First-principles data

OsRb2Br4Cl2 (C2/m, no. 12) | r2SCAN+rVV10 | energy above the hull (EAH) 31 meV/atom | cohesive energy of the solid 3.29 eV atom⁻¹ | theoretical density 4.67 g/cm3 | formation energy with SOC -1.204 eV atom⁻¹
BaFe2CmO5 (P4/mmm, no. 123) | r2SCAN+U | energy above the hull (EAH) 17 meV/atom | theoretical density 8.04 g/cm3 | total magnetic moment 0.00 μB per formula unit | formation energy with SOC -2.500 eV atom⁻¹
KLuGeSe3 (P21/m) | r2SCAN+rVV10 | energy above the hull (EAH) 22 meV/atom | cohesive energy of the solid 4.33 eV atom⁻¹ | theoretical density 5.15 g/cm3
PtRb2TeS (Imm2, no. 44) | r2SCAN+rVV10 | energy above the hull (EAH) 42 meV/atom | cohesive energy of the solid 3.65 eV atom⁻¹ | theoretical density 5.80 g/cm3 | formation energy with SOC -0.964 eV atom⁻¹
PtK2RbO2 (Pnnm, no. 58) | r2SCAN | energy above the hull (EAH) 0.0 meV/atom | cohesive energy of the solid 3.40 eV atom⁻¹ | theoretical density 4.66 g/cm3 | formation energy with SOC -1.091 eV atom⁻¹
Pb2CdMgRb4 (C2/m, no. 12) | r2SCAN | energy above the hull (EAH) 0.0 meV/atom | cohesive energy of the solid 1.67 eV atom⁻¹ | theoretical density 4.26 g/cm3 | formation energy with SOC -0.264 eV atom⁻¹
IrPaCsO6 (Imma, no. 74) | r2SCAN | energy above the hull (EAH) 29 meV/atom | cohesive energy of the solid 5.62 eV atom⁻¹ | theoretical density 6.88 g/cm3 | formation energy with SOC -2.179 eV atom⁻¹
CsLi6BiO6 (R-3m) | r2SCAN | energy above the hull (EAH) 0.0 meV/atom | cohesive energy of the solid 3.92 eV atom⁻¹ | theoretical density 5.11 g/cm3 | formation energy with SOC -1.778 eV atom⁻¹
BaLaAu (Cmcm) | r2SCAN | energy above the hull (EAH) 101 meV/atom | cohesive energy of the solid 3.63 eV atom⁻¹ | theoretical density 7.56 g/cm3 | formation energy with SOC -0.505 eV atom⁻¹
UBr4F (I4/m, no. 87) | r2SCAN+rVV10 | energy above the hull (EAH) 9 meV/atom | cohesive energy of the solid 4.02 eV atom⁻¹ | theoretical density 5.00 g/cm3 | formation energy with SOC -1.903 eV atom⁻¹
C10H13Cl2N3O4 (P-1, no. 2) | r2SCAN+rVV10 | energy above the hull (EAH) 228 meV/atom | cohesive energy of the solid 4.65 eV atom⁻¹ | theoretical density 1.67 g/cm3
Cs3Ag2BiBr8 (P-3m1) | r2SCAN+rVV10 | energy above the hull (EAH) 81 meV/atom | cohesive energy of the solid 2.86 eV atom⁻¹ | theoretical density 4.54 g/cm3 | formation energy with SOC -1.182 eV atom⁻¹
BiLi6KO6 (R-3m, no. 166) | r2SCAN | energy above the hull (EAH) 0.0 meV/atom | cohesive energy of the solid 3.96 eV atom⁻¹ | theoretical density 4.32 g/cm3 | formation energy with SOC -1.806 eV atom⁻¹
GaCu2DySr2O7 (Ima2, no. 46) | r2SCAN+U (remark: 4f levels left out) | energy above the hull (EAH) 0.0 meV/atom | theoretical density 6.39 g/cm3 | total magnetization excluding 4f moments 0.00 μB per formula unit
TaCs2SeCl5 (I4mm, no. 107) | r2SCAN+rVV10 | energy above the hull (EAH) 0.0 meV/atom | cohesive energy of the solid 4.05 eV atom⁻¹ | theoretical density 4.26 g/cm3 | formation energy with SOC -1.925 eV atom⁻¹
Pd(NO3)2 (P21/c) | r2SCAN+rVV10 | energy above the hull (EAH) 0.0 meV/atom | cohesive energy of the solid 3.81 eV atom⁻¹ | theoretical density 3.63 g/cm3